Computed values

rhombohedral CaHgO₂ (R3̄m) / HSE06 / theoretical energy band gap 3.81 eV
monoclinic C₈H₈ClNO (Cc) / r2SCAN+rVV10 / formation energy relative to the convex hull 234 meV atom⁻¹ / cohesive energy per atom 4.89 eV atom⁻¹ / ρ 1.48 g/cc
Fe₀.₅Pd₁.₅MnAl (I4/mmm), disordered solid solution / r2SCAN / average sphere-integrated spin moment magnitude per Fe atom 2.34 μ_B / average sphere-integrated spin moment magnitude per Mn atom 3.88 μ_B
triclinic Tb₆OsI₁₀ (P1̄), evaluated at temperature T = 300 K / r2SCAN+rVV10 / third-order force as a percentage of the second-order force for classical thermal displacements 18 / percentage share of four-phonon interactions in the scattering of heat-conducting phonons 8 / coherence contribution to lattice thermal conductivity in percent 9
orthorhombic AgZn₅ (Cmmm), -0.75% [010] uniaxial strain / HSE06 / V/N 15.3 A^3/atom
monoclinic Na₂Cu₂US₄ (C2/m) / r2SCAN / number of electrons in occupied 3d states per Cu atom 9.7 / occupied Cu 3d band center relative to the valence band maximum -2.80 eV / number of electrons in occupied 6d states per U atom 2.5 / number of electrons in occupied 5f states per U atom 2.9 / occupied U 5f band center relative to the valence band maximum -1.08 eV / number of electrons in occupied 3p states per S atom 4.8
rhombohedral In₂Al₅N₄As₃ (R3m) / GAM / V/N 16.9 A^3/atom
orthorhombic Ti₃PdC (Imma) / r2SCAN / theoretical energy band gap 0.00 eV
monoclinic CaCuCl₄ (P2₁/c) / r2SCAN+U+rVV10 / modulus of the copper nuclear quadrupole coupling e²Qq/h 75.8 MHz / highest ν_NQR(Cu) 38.0 MHz
tetragonal MgZrGa₂ (P4/mmm) / r2SCAN / imaginary part of the dielectric constant due to interband transitions at 0.5 eV 17 / imaginary part of the dielectric constant due to interband transitions at 0.75 eV 19 / imaginary part of the dielectric constant due to interband transitions at 1 eV 18 / imaginary part of the dielectric constant due to interband transitions at 1.25 eV 16 / imaginary part of the dielectric constant due to interband transitions at 1.5 eV 16 / imaginary part of the dielectric constant due to interband transitions at 2 eV 24
tetragonal Bi₂OS₂(001) covered by monoclinic Sr₂Ru₃O₁₀(101̄) / r2SCAN+rVV10 (remark: this method failed a lab check: work of separation) / work of separation 0.81 J/m²
orthorhombic Y₂PtGe₃ (Fmmm) / r2SCAN / ωp 3.32 eV / rms Fermi velocity ⟨v_F²⟩^(1/2) 4.55 ×10⁵ m/s / ρ0λ product 21.2 ×10⁻¹⁶ Ω m² / smallest intraband plasma frequency 2.89 eV / max. plasma freq. 3.54 eV / resistivity–mean free path product along the best axis 18.2 ×10⁻¹⁶ Ω m²
hexagonal HfZrGeC (P6̄m2) / r2SCAN / ρλ product along the least favorable axis 26.5 ×10⁻¹⁶ Ω m²
tetragonal LaFeSiN (P4/nmm) / r2SCAN / electric field gradient Vzz at Si -0.97 ×10²¹ V/m² / asymmetry parameter of the electric field gradient at Si 0.00 / electric field gradient Vzz at N 0.34 ×10²¹ V/m² / asymmetry parameter of the electric field gradient at N 0.00 / modulus of the nitrogen nuclear quadrupole coupling e²Qq/h 0.170 MHz / highest ν_NQR(N) 0.127 MHz
GeTeSe glass (atomic ratio Ge:Te:Se = 50:25:25) / r2SCAN+rVV10 (remark: a learned potential made the glass; this method failed its lab check; its conductivities tend to be low) / Allen-Feldman thermal conductivity at 300 K 0.181 W/mK / thermal diffusivity coefficient at 300 K 0.128 mm²/s
orthorhombic ZnCdTe₂ (Pmc2₁) / LDA / V/N 30.4 A^3/atom